ordered Mg0.5Cd0.5O [Pmmn] was studied in r2SCAN meta-GGA, where its cell volume per atom equals 11 Å3/atom.

Within r2SCAN+rVV10, a neutral missing Au atom in Au2 Ba1 S2 [I41/amd] (Au-rich) is found to have a formation energy of the unrelaxed defect of 1.58 eV.

Within r2SCAN+rVV10, Bi2 In1 Y1 [P4/mmm] is found to have a density of states at the Fermi level with spin-orbit coupling of 0.51 per eV per atom.

Within r2SCAN+rVV10 with HSE06 band edges, O vacancy in WO2Cl2 [Pmc21] (site 2a at 0 0.01 0.23, in equilibrium with the phases into which the crystal would decompose) (remark: further charges may be stable) is found to have a formation energy (charge +2, Fermi level at VBM) of -3.42 eV.

Cd1 Ga2 Li1 Pt2 [P-3m1] was studied in r2SCAN meta-GGA, where its calculated energy gap including spin-orbit interaction equals 0.00 eV.

Within r2SCAN meta-GGA, Y3Zn8In [R3m] is found to have a ρλ along the worst axis of 31.6 ×10⁻¹⁶ Ω m².

Within r2SCAN+rVV10, pyrite-type PtAs2(100) deposited on chalcopyrite MgGeAs2(001) is found to have a work of separation of 1.44 J m⁻², a minimum interfacial distance of 2.52 Å and a dipole-induced potential shift at the interface of 0.520 eV.

Within r2SCAN+rVV10, Cl12 Re1 Tl6 [R-3] is found to have a cell volume per atom of 29 Å3/atom.

A neutral Sc vacancy (8-fold site) in Sc3Rh4Ga [R-3m] (32-atom cell) was studied in r2SCAN meta-GGA, where its electronic DOS in a window of about ±0.4 eV centered on the Fermi energy equals 0.311 states/eV per atom.

Within r2SCAN meta-GGA, Li2 Mg2 Pd1 Rh1 Zn2 [P-4m2] is found to have a Fermi-level density of states of 0.34 per eV per atom.

Within r2SCAN+rVV10 with HSE06 band edges, Sn at the Bi position in Bi2 Ca2 Se5 [P-3m1] (under the most favorable growth conditions for the defect) is found to have a formation energy (charge +1, Fermi level at VBM) of -0.01 eV, a formation energy (charge 0, Fermi level at VBM) of 0.48 eV and a formation energy (charge -1, Fermi level at VBM) of 1.12 eV.

Within r2SCAN with spin–orbit coupling, Ag2CdSnSe3S [Cm] (remark: The undoped crystal's own electrons and holes change the coefficient by 10 μV/K or more up to 10¹⁹ per cm³ at 600 K and up to 10²⁰ at 900 K, and the second set's often at heavier doping and lower temperature too. Those values, of which some even have their sign reversed, hang on the gap, and on giving electrons and holes the same relaxation time. r2SCAN usually makes a gap too narrow. HSE06 gives these bands a gap of 0.81 eV) is found to have a thermopower S at 300 K (undoped, direction of third-highest electrical conductivity) of -349 μV K⁻¹, a thermopower S at 600 K (undoped, direction of third-highest electrical conductivity) of -181 μV K⁻¹ and a thermopower S at 900 K (undoped, direction of third-highest electrical conductivity) of -134 μV K⁻¹.

Within r2SCAN+rVV10, Cs1 In1 O1 [Cmce] is found to have a cell volume per atom of 26 Å3/atom.

Within r2SCAN meta-GGA, Mo6Mn6P7 [P-6] is found to have a formation enthalpy of -0.6 eV per atom.

Within r2SCAN meta-GGA, Hf2Ti2Al3 [P6/mmm] is found to have a density of states at the Fermi level with spin-orbit coupling of 0.43 per eV per atom and an E_coh with spin-orbit coupling of 5.04 eV per atom.

CaAl2O4 [P21/m] was studied in r2SCAN meta-GGA, where its bulk modulus K equals 169 GPa.

rhombohedral PtTe(0001) deposited on rhombohedral CaPdF6(01-12) was studied in r2SCAN+rVV10, where its minimum interfacial distance equals 2.55 Å and its dipole-induced potential shift at the interface equals -1.59 eV.

Within r2SCAN with HSE06 band edges, a missing P atom in ordered Rb0.5Na0.5ZnP [P-3m1] (remark: further charges may be stable) is found to have a (+2/+1) double donor level above the valence band of 0.30 eV, a (+2/+1) double donor level below the conduction band of 1.32 eV, a (+1/-1) transition level above the valence band of 1.16 eV, a (+1/-1) transition level below the conduction band of 0.45 eV, a (-1/-2) double acceptor level above the valence band of 1.21 eV and a (-1/-2) double acceptor level below the conduction band of 0.41 eV.

Within r2SCAN meta-GGA, C-type Nd2O3 is found to have a bulk/shear modulus ratio of 2.53, a longitudinal speed of sound of 5.60 km/s, a transverse elastic wave velocity vt of 2.85 km/s, a mean sound speed of 3.19 km/s, a Debye temperature of 368 K and a κ_min of 0.94 W/(m·K).

Within r2SCAN+rVV10, Br2 Cd1 [R-3m] is found to have a cadmium phonon band centre of 95 cm-1 and a bromine phonon band centre of 109 cm-1.

Pt2GaCrO8 [Cmmm] (at 600 K) was studied in r2SCAN meta-GGA, where its v_median of heat carriers along the axis of smallest κ equals 2.5 km/s and its κ-weighted median phonon lifetime for transport along the least conductive direction equals 8.0 ps.

Br4 Li1 Ti1 [P2/m] was studied in r2SCAN+U+rVV10, where its principal component of the electric field gradient at the lithium site equals 0.019 ×10²¹ V/m², its η of the EFG at Li equals 0.54, its modulus of the lithium nuclear quadrupole coupling e²Qq/h equals 0.018 MHz, its highest Li NQR frequency equals 0.010 MHz, its principal component of the electric field gradient at the titanium site equals 5.07 ×10²¹ V/m² and its η of the EFG at Ti equals 0.06.

Be1 Os1 Si1 [Pnma] was studied in r2SCAN meta-GGA, where its crystallographic density Dx equals 11.02 g/cc, its formation energy with respect to competing phases equals 219 meV atom⁻¹, its cohesive energy per atom equals 5.82 eV per atom and its Fermi-level density of states equals 0.24 per eV per atom.

Within r2SCAN+rVV10 shifted to the HSE06 gap, Cl8 Li2 Pa1 Sn1 [P-1] is found to have a refractive index at 589 nm for light polarized at 31° to b of 1.74, a n (λ = 589 nm, E at 37° to a) of 1.81 and a principal index of refraction at λ = 589 nm with vibration direction 10° from c of 1.84.